Computed values

Q: What does DFT (r2SCAN) give for Pd14AlSn [P4/mmm]?
A: The ħω_p is 4.55 eV, the √⟨v_F²⟩ is 3.52 ×10⁵ m/s, the resistivity–mean free path product (ρλ) is 9.84 ×10⁻¹⁶ Ω m², the minimum plasma frequency is 4.26 eV, the highest plasma frequency ωp in any direction is 4.69 eV and the resistivity × MFP along the best axis is 9.56 ×10⁻¹⁶ Ω m².

Q: What does DFT (r2SCAN) give for Ba3Ni4Ga4 [I-43m]?
A: The ħω_p is 3.04 eV, the √⟨v_F²⟩ is 3.15 ×10⁵ m/s and the resistivity–mean free path product (ρλ) is 18.4 ×10⁻¹⁶ Ω m².

Q: What does DFT (r2SCAN) give for Zr2MoNi [P4/mmm]?
A: The ħω_p is 4.46 eV, the √⟨v_F²⟩ is 4.04 ×10⁵ m/s, the resistivity–mean free path product (ρλ) is 10.9 ×10⁻¹⁶ Ω m², the minimum plasma frequency is 4.23 eV, the highest plasma frequency ωp in any direction is 4.58 eV and the resistivity × MFP along the best axis is 9.72 ×10⁻¹⁶ Ω m².

Q: What does DFT (r2SCAN) give for Ag2ZrAl [Fm-3m]?
A: The ħω_p is 5.06 eV, the √⟨v_F²⟩ is 7.25 ×10⁵ m/s and the resistivity–mean free path product (ρλ) is 13.9 ×10⁻¹⁶ Ω m².

Q: What does DFT (r2SCAN) give for CaRuB4 [Cmmm]?
A: The ħω_p is 3.15 eV, the √⟨v_F²⟩ is 3.57 ×10⁵ m/s, the resistivity–mean free path product (ρλ) is 18.7 ×10⁻¹⁶ Ω m², the minimum plasma frequency is 2.22 eV, the highest plasma frequency ωp in any direction is 3.89 eV and the resistivity × MFP along the best axis is 12.4 ×10⁻¹⁶ Ω m².

Task: estimate the DFT (r2SCAN) result for La2Fe9Al [Cmmm].
Answer: ħω_p 3.01 eV, √⟨v_F²⟩ 2.53 ×10⁵ m/s, resistivity–mean free path product (ρλ) 17.7 ×10⁻¹⁶ Ω m², minimum plasma frequency 2.86 eV, highest plasma frequency ωp in any direction 3.13 eV and resistivity × MFP along the best axis 15.3 ×10⁻¹⁶ Ω m²

Q: What does DFT (r2SCAN) give for SrPd8Zn4 [I4/mmm]?
A: The ħω_p is 4.34 eV, the √⟨v_F²⟩ is 5.78 ×10⁵ m/s, the resistivity–mean free path product (ρλ) is 16.3 ×10⁻¹⁶ Ω m², the minimum plasma frequency is 4.27 eV, the highest plasma frequency ωp in any direction is 4.47 eV and the resistivity × MFP along the best axis is 14.7 ×10⁻¹⁶ Ω m².

Q: What does DFT (r2SCAN) give for Zr2RuPt5 [Pbam]?
A: The ħω_p is 3.61 eV, the √⟨v_F²⟩ is 3.74 ×10⁵ m/s, the resistivity–mean free path product (ρλ) is 15.9 ×10⁻¹⁶ Ω m², the minimum plasma frequency is 3.40 eV, the highest plasma frequency ωp in any direction is 3.85 eV and the resistivity × MFP along the best axis is 15.2 ×10⁻¹⁶ Ω m².

Q: What does DFT (r2SCAN) give for NaYPd6O8 [Pm-3]?
A: The ħω_p is 1.04 eV, the √⟨v_F²⟩ is 1.81 ×10⁵ m/s and the resistivity–mean free path product (ρλ) is 91.3 ×10⁻¹⁶ Ω m².

Q: What does DFT (r2SCAN) give for Pd3GaBi2 [Cmc21]?
A: The ħω_p is 3.55 eV, the √⟨v_F²⟩ is 6.10 ×10⁵ m/s, the resistivity–mean free path product (ρλ) is 25.7 ×10⁻¹⁶ Ω m², the minimum plasma frequency is 3.51 eV, the highest plasma frequency ωp in any direction is 3.58 eV and the resistivity × MFP along the best axis is 24.9 ×10⁻¹⁶ Ω m².

Q: What does r2SCAN+rVV10 give for CaLa2SnO [P4/mmm]?
A: The ħω_p is 3.63 eV, the √⟨v_F²⟩ is 4.09 ×10⁵ m/s, the resistivity–mean free path product (ρλ) is 16.8 ×10⁻¹⁶ Ω m², the minimum plasma frequency is 3.59 eV, the highest plasma frequency ωp in any direction is 3.70 eV and the resistivity × MFP along the best axis is 16.7 ×10⁻¹⁶ Ω m².

Task: estimate the DFT (r2SCAN) result for Ba6PtIn2O [Fm-3m].
Answer: ħω_p 2.04 eV, √⟨v_F²⟩ 3.48 ×10⁵ m/s, resistivity–mean free path product (ρλ) 44.8 ×10⁻¹⁶ Ω m² and transport spin polarization -36 %

Q: What does DFT (r2SCAN) give for TlMnSe2 [R-3m]?
A: The ħω_p is 3.37 eV, the √⟨v_F²⟩ is 5.75 ×10⁵ m/s, the resistivity–mean free path product (ρλ) is 26.3 ×10⁻¹⁶ Ω m², the minimum plasma frequency is 3.26 eV, the highest plasma frequency ωp in any direction is 3.57 eV and the resistivity × MFP along the best axis is 24.3 ×10⁻¹⁶ Ω m².

Q: What does DFT (r2SCAN) give for Pd6CuSn [P4/mmm]?
A: The ħω_p is 4.90 eV, the √⟨v_F²⟩ is 4.06 ×10⁵ m/s, the resistivity–mean free path product (ρλ) is 9.78 ×10⁻¹⁶ Ω m², the minimum plasma frequency is 4.78 eV, the highest plasma frequency ωp in any direction is 5.13 eV and the resistivity × MFP along the best axis is 8.61 ×10⁻¹⁶ Ω m².

Q: What does DFT (r2SCAN) give for MgAu2Ga3 [Immm]?
A: The ħω_p is 5.25 eV, the √⟨v_F²⟩ is 8.72 ×10⁵ m/s, the resistivity–mean free path product (ρλ) is 16.5 ×10⁻¹⁶ Ω m², the minimum plasma frequency is 4.16 eV, the highest plasma frequency ωp in any direction is 6.54 eV and the resistivity × MFP along the best axis is 11.3 ×10⁻¹⁶ Ω m².

Task: estimate the DFT (r2SCAN) result for ScIr4Zn8 [I4/mmm].
Answer: ħω_p 5.14 eV, √⟨v_F²⟩ 6.59 ×10⁵ m/s, resistivity–mean free path product (ρλ) 13.1 ×10⁻¹⁶ Ω m², minimum plasma frequency 4.49 eV, highest plasma frequency ωp in any direction 5.43 eV and resistivity × MFP along the best axis 12.2 ×10⁻¹⁶ Ω m²

Task: estimate the DFT (r2SCAN) result for NiRhCu14 [Amm2].
Answer: ħω_p 4.85 eV, √⟨v_F²⟩ 4.86 ×10⁵ m/s, resistivity–mean free path product (ρλ) 11.1 ×10⁻¹⁶ Ω m², minimum plasma frequency 4.79 eV, highest plasma frequency ωp in any direction 4.88 eV and resistivity × MFP along the best axis 10.3 ×10⁻¹⁶ Ω m²

Task: estimate the DFT (r2SCAN) result for BaAgIn2Sn [Imm2].
Answer: ħω_p 3.77 eV, √⟨v_F²⟩ 7.52 ×10⁵ m/s, resistivity–mean free path product (ρλ) 27.2 ×10⁻¹⁶ Ω m², minimum plasma frequency 2.89 eV, highest plasma frequency ωp in any direction 4.40 eV and resistivity × MFP along the best axis 20.4 ×10⁻¹⁶ Ω m²

Task: estimate the DFT (r2SCAN) result for Zr3CoIr [C2/m].
Answer: ħω_p 2.51 eV, √⟨v_F²⟩ 2.27 ×10⁵ m/s, resistivity–mean free path product (ρλ) 19.6 ×10⁻¹⁶ Ω m², minimum plasma frequency 2.28 eV, highest plasma frequency ωp in any direction 2.65 eV and resistivity × MFP along the best axis 17.6 ×10⁻¹⁶ Ω m²

Task: estimate the DFT (r2SCAN) result for Sc2ZrNi3 [Cmmm].
Answer: ħω_p 5.18 eV, √⟨v_F²⟩ 4.67 ×10⁵ m/s, resistivity–mean free path product (ρλ) 8.99 ×10⁻¹⁶ Ω m², minimum plasma frequency 4.72 eV, highest plasma frequency ωp in any direction 5.45 eV and resistivity × MFP along the best axis 8.24 ×10⁻¹⁶ Ω m²

Q: What does DFT (r2SCAN) give for Eu2O2S [P-3m1]?
A: The ħω_p is 0.99 eV, the √⟨v_F²⟩ is 1.09 ×10⁵ m/s, the resistivity–mean free path product (ρλ) is 65.4 ×10⁻¹⁶ Ω m², the minimum plasma frequency is 0.78 eV, the highest plasma frequency ωp in any direction is 1.07 eV and the resistivity × MFP along the best axis is 61.7 ×10⁻¹⁶ Ω m².

Q: What does DFT (r2SCAN) give for BaCaZn4 [Immm]?
A: The ħω_p is 4.46 eV, the √⟨v_F²⟩ is 5.52 ×10⁵ m/s, the resistivity–mean free path product (ρλ) is 15.3 ×10⁻¹⁶ Ω m², the minimum plasma frequency is 3.47 eV, the highest plasma frequency ωp in any direction is 5.32 eV and the resistivity × MFP along the best axis is 11.6 ×10⁻¹⁶ Ω m².

Q: What does DFT (r2SCAN) give for Cs2CaZn3F12 [R-3m]?
A: The ħω_p is 1.23 eV, the √⟨v_F²⟩ is 1.84 ×10⁵ m/s, the resistivity–mean free path product (ρλ) is 64.9 ×10⁻¹⁶ Ω m², the minimum plasma frequency is 0.43 eV, the highest plasma frequency ωp in any direction is 1.48 eV and the resistivity × MFP along the best axis is 45.7 ×10⁻¹⁶ Ω m².

Q: What does DFT (r2SCAN) give for BaCu2Ge [Pmmn]?
A: The ħω_p is 3.02 eV, the √⟨v_F²⟩ is 5.40 ×10⁵ m/s, the resistivity–mean free path product (ρλ) is 33.7 ×10⁻¹⁶ Ω m², the minimum plasma frequency is 1.67 eV, the highest plasma frequency ωp in any direction is 3.99 eV and the resistivity × MFP along the best axis is 21.9 ×10⁻¹⁶ Ω m².